Computed values

## LiCaBiN2 [Pmmm]
r²SCAN results
shear modulus: 20 GPa
Young's modulus: 50 GPa

## LaCuW2O8 [P-1]
r²SCAN results
shear modulus: 38.4 GPa
Young's modulus: 101 GPa
Poisson ratio: 0.32
density: 7.10 g/cm³
hydrostatic bulk modulus: 85.0 GPa
universal anisotropy index: 0.86